{"compound": "cubic ScFeNiAl intermetallic", "space_group": "F4̄3m, no. 216", "method": "r2SCAN", "unscreened plasma energy of free electrons [eV]": 1.93, "lowest plasmon [eV]": 15.33, "plasmonic quality −ε1/ε2 at 633 nm": 0.21, "sunlight absorbed by an opaque piece [%]": 43, "daylight through a 10 nm film [%]": 33, "mean interband ε2 from 800 to 2500 nm": 45}
{"compound": "orthorhombic actinium palladium fluoride (AcPd₂F₈)", "space_group": "Immm, no. 71", "method": "r2SCAN", "unscreened plasma energy of free electrons [eV]": 2.48, "least unscreened plasma energy over polarisations [eV]": 0.33, "lowest plasmon [eV]": 2.34, "interband onset [eV]": 0.98, "width of clear window above plasmon [eV]": 0.04, "sunlight absorbed by an opaque piece [%]": 67}
{"compound": "tetragonal Ca₂AuIn₈ intermetallic", "space_group": "P4/mmm, no. 123", "method": "r2SCAN", "unscreened plasma energy of free electrons [eV]": 5.67, "least unscreened plasma energy over polarisations [eV]": 4.91, "lowest plasmon [eV]": 11.49, "plasmonic quality −ε1/ε2 at 633 nm": 1.1, "sunlight absorbed by an opaque piece [%]": 22, "daylight through a 10 nm film [%]": 20}
{"compound": "tetragonal strontium scandium arsenide (SrScAs)", "space_group": "I4/mmm, no. 139", "method": "r²SCAN+rVV10", "unscreened plasma energy of free electrons [eV]": 2.23, "least unscreened plasma energy over polarisations [eV]": 0.93, "lowest plasmon [eV]": 13.79, "sunlight absorbed by an opaque piece [%]": 67, "daylight through a 10 nm film [%]": 59, "width of hyperbolic range [eV]": 0.14}
{"compound": "CaNi2Si", "space_group": "R-3m", "method": "r2SCAN", "unscreened plasma energy of free electrons [eV]": 5.81, "least unscreened plasma energy over polarisations [eV]": 2.28, "lowest plasmon [eV]": 14.06, "plasmonic quality −ε1/ε2 at 633 nm": 0.16, "sunlight absorbed by an opaque piece [%]": 41, "daylight through a 10 nm film [%]": 41}
{"compound": "Ba2InGa2", "space_group": "C2/c", "method": "r2SCAN", "unscreened plasma energy of free electrons [eV]": 2.51, "least unscreened plasma energy over polarisations [eV]": 1.74, "lowest plasmon [eV]": 10.14, "plasmonic quality −ε1/ε2 at 633 nm": 0.12, "sunlight absorbed by an opaque piece [%]": 45, "daylight through a 10 nm film [%]": 30}
{"compound": "cubic magnesium nickel germanide (Mg₆Ni₁₆Ge₇)", "space_group": "Fm3̄m, no. 225", "method": "r2SCAN", "unscreened plasma energy of free electrons [eV]": 2.43, "plasmonic quality −ε1/ε2 at 633 nm": 0.61, "sunlight absorbed by an opaque piece [%]": 38, "daylight through a 10 nm film [%]": 34, "mean interband ε2 from 800 to 2500 nm": 50}
{"compound": "VWCr2", "space_group": "P4/mmm", "method": "r2SCAN", "unscreened plasma energy of free electrons [eV]": 5.99, "lowest plasmon [eV]": 11.31, "sunlight absorbed by an opaque piece [%]": 41, "daylight through a 10 nm film [%]": 11, "width of hyperbolic range [eV]": 0.00, "mean interband ε2 from 800 to 2500 nm": 21}